Within PBEsol, RhCd₂ in P4/mmm is found to have a logarithmic average phonon frequency ω_log of 10.9 meV and a twice the first moment of the Eliashberg function α²F(ω) of 28 meV².

ThHg₃ in P6₃/mmc was studied in PBEsol, where its logarithmic average phonon frequency ω_log equals 6.4 meV, its clean-limit London penetration depth equals 59 nm, its superconducting coherence length in the clean limit equals 3029 nm and its twice the first moment of the Eliashberg function α²F(ω) equals 27 meV².

NaBa in Pm3̄m was studied in PBEsol, where its logarithmic average phonon frequency ω_log equals 5.1 meV and its twice the first moment of the Eliashberg function α²F(ω) equals 18 meV².

IrGaGe in Cm was studied in PBEsol, where its logarithmic average phonon frequency ω_log equals 10.8 meV, its clean-limit London penetration depth equals 48 nm, its superconducting coherence length in the clean limit equals 402 nm, its Fermi-surface variation of the superconducting energy gap Δ equals 28 % and its twice the first moment of the Eliashberg function α²F(ω) equals 133 meV².

michenerite (BiPdTe) was studied in PBEsol, where its logarithmic average phonon frequency ω_log equals 9.3 meV, its clean-limit London penetration depth equals 63 nm, its superconducting coherence length in the clean limit equals 3101 nm and its twice the first moment of the Eliashberg function α²F(ω) equals 53 meV².

LuRu₂Ge₂ in I4/mmm was studied in PBEsol, where its logarithmic average phonon frequency ω_log equals 13.1 meV and its twice the first moment of the Eliashberg function α²F(ω) equals 107 meV².

Within PBEsol, RhHg₂ in Fm3̄m is found to have a logarithmic average phonon frequency ω_log of 7.9 meV, a twice the first moment of the Eliashberg function α²F(ω) of 28 meV² and a thermodynamic critical magnetic field at 0 K of 0 mT.

Within PBEsol, Mg₄Rh₂H₁₁ in P4mm is found to have a logarithmic average phonon frequency ω_log of 62.6 meV, a clean-limit London penetration depth of 73 nm, a superconducting coherence length in the clean limit of 49 nm, a Fermi-surface variation of the superconducting energy gap Δ of 20 % and a twice the first moment of the Eliashberg function α²F(ω) of 6741 meV².

Within PBEsol, W₂MoTc in Fm3̄m is found to have a logarithmic average phonon frequency ω_log of 17.8 meV, a clean-limit London penetration depth of 41 nm, a superconducting coherence length in the clean limit of 44 nm, a Fermi-surface variation of the superconducting energy gap Δ of 46 % and a twice the first moment of the Eliashberg function α²F(ω) of 324 meV².